Computed values

Q: What does HISS give for orthorhombic SrCuO2 (Cmcm, #63)?
A: The largest single-site spin moment (m_max) is 0.767 μ_B.

Q: What does DFT-PBEsol give for the (11-20) trigonal MgSnCoF6 surface (P312, #149) (t_film = 5.3 Å)?
A: The largest single-site spin moment (m_max) is 2.509 μ_B.

Task: estimate the r2SCAN+rVV10 result for trigonal ZrVSnS6 (P3m1, #156).
Answer: largest single-site spin moment (m_max) 1.359 μ_B

Q: What does PBE0-1/3 give for monoclinic H4NiO2F2 (C2/m, #12)?
A: The largest single-site spin moment (m_max) is 1.806 μ_B.

Task: estimate the hybrid DFT (HSE06) result for a (0001) slab of Li2NiO2 (~10 Å thick, outermost Li replaced by Cu).
Answer: largest single-site spin moment (m_max) 1.678 μ_B

Q: What does PBEsol+SOC give for orthorhombic EuAu (Cmcm, #63)?
A: The largest single-site spin moment (m_max) is 6.520 μ_B and the largest absolute orbital contribution to an atom's magnetic moment is 0.408 μ_B.

Q: What does DFT-PBEsol give for MnCoCl3I (P1) (remark: not the ground state)?
A: The largest single-site spin moment (m_max) is 4.279 μ_B.

Q: What does GAM give for the (11-20) surface of SrCoAsO6 (P312) (7.3 Å film)?
A: The largest single-site spin moment (m_max) is 1.219 μ_B.

Q: What does DFT-PBEsol give for cubic Mo3Fe (Pm-3n, #223)?
A: The largest single-site spin moment (m_max) is 1.790 μ_B, the νH is 0.297, the longitudinal acoustic velocity (polycrystalline average) is 6.498 km/s, the shear sound speed (polycrystalline) is 3.491 km/s and the Debye characteristic temperature from elastic data is 478.7 K.

Q: What does PBEsol+U give for Li3UO4 (Pmmm)?
A: The largest single-site spin moment (m_max) is 0.834 μ_B.

Q: What does hybrid DFT (HSE06) give for tetragonal Y3Fe2B2N3 (I4/mmm, #139) (alternating spin-up and spin-down (101) planes)?
A: The largest single-site spin moment (m_max) is 2.162 μ_B.

Task: estimate the hybrid DFT (HSE06) result for trigonal CrTiSi2C4 (P3m1, #156).
Answer: largest single-site spin moment (m_max) 2.067 μ_B